First-principles data

Within DFT-r2SCAN, Si8Ge3C3Sn2 (Pm) is found to have a cell volume V (Z = 1) of 286.7 Å³.
Within DFT-PBEsol, perovskite MnRbF3 (Pm-3m) (remark: not the ground state) is found to have a cell volume V of 76.21 Å³ and a number of atoms in the cell of 5.
Al was studied in DFT (LDA), where its cell volume V equals 63.18 Å³, its number of atoms in the cell equals 4 and its volume per atom equals 15.79 Å³.
Within rev-vdW-DF2, Zr3S4Se2 (C2/m) is found to have a cell volume V (Z = 2) of 425.8 Å³ and a volume per atom of 23.65 Å³.
Within DFT-r2SCAN, Cd2CaP2 (P-3m1) is found to have a cell volume V of 112.4 Å³ and a number of formula units Z of 1.
Within DFT-r2SCAN, Al5Ag (Pmmm) is found to have a cell volume V (Z = 1) of 97.38 Å³.
SnTiO4 (P-421m) was studied in DFT-HSE06, where its cell volume V equals 133.9 Å³ and its number of formula units Z equals 2.
AgCuAl (I4mm) was studied in HSEsol, where its cell volume V equals 84.96 Å³ and its number of formula units Z equals 2.
Within DFT-PBE, wurtzite CdO is found to have a cell volume V (4 atoms) of 67.36 Å³.
SrCaSn2N4 (R-3m) was studied in r2SCAN+rVV10, where its cell volume V (hexagonal axes) equals 326.9 Å³, its number of formula units Z equals 3 and its volume per atom equals 13.62 Å³.
Ga3P2As (P3m1) was studied in DFT-PBE, where its cell volume V (Z = 1) equals 130.6 Å³ and its volume per atom equals 21.77 Å³.
Within HSE12, W6B3C (Amm2) is found to have a cell volume V of 225.9 Å³ and a number of formula units Z of 2.
Within MACE-MPA-0 (machine-learned potential), Mg4GeSe3S2 (Cm) is found to have a cell volume V of 405.6 Å³ and a number of atoms in the cell of 20.
Within DFT-r2SCAN, Nd2Zr2O7 (Fd-3m) is found to have a cell volume V of 1228 Å³ and a number of formula units Z of 8.
Within PBE+U, Co4EuKP4 (Cmmm) is found to have a cell volume V (20 atoms) of 337.2 Å³.
Within MACE-MPA-0 (machine-learned potential), InTi3 (Pmmn) is found to have a cell volume V of 145.5 Å³ and a number of formula units Z of 2.